Simulation summary

Compound	Space group	Method	Result
H4PtSr	C2/c	r2SCAN+rVV10	conventional cell volume 287.0 Å³; number of formula units Z 4
MnV3	P4/mmm	PET-OMat-S (machine-learned potential)	conventional cell volume 50.42 Å³; number of formula units Z 1
CdClO2Tl	C2/m	HSE06	unit-cell volume 370.0 Å³; number of formula units Z 4
Fe2WO6	R3m	r²SCAN	unit cell volume (hexagonal axes) 734.9 Å³; number of atoms in the cell 54
HfSn2	P6_422	PBEsol	unit cell volume (9 atoms) 195.4 Å³
BaNi2O8Si2	P-1	r2SCAN+U	cell volume 158.7 Å³; number of atoms in the cell 13
F3Ga2In2P3	R3	PET-MAD-S 1.6 (machine-learned potential)	unit cell volume (hexagonal axes, Z = 3) 615.8 Å³
Al3As3InSb	Pmm2	PBEsol	unit cell volume 205.6 Å³; number of formula units Z 1